Simulation summary

r2SCAN meta-GGA gives Ti4AuC2 (space group Cmcm) a bulk modulus B of 191 GPa.